| Formula | Symmetry | System | Functional | Result |
|---|---|---|---|---|
| Sb₃Te₂ | No. 164 | (0001) face | r2SCAN | specific surface energy 0.07 J m-2 |
| Al₂CO | No. 122 | - | r2SCAN | electron density-of-states effective mass 0.61 m_e; conduction band effective density of states Nc at 300 K 1.2e+19 cm⁻³; energy offset of the second conduction band from the first 0.00 eV; mh* 1.5 m_e; valence band DOS mass 3.8 m_e; effective density of states at the valence band edge at 300 K 1.9e+20 cm⁻³ |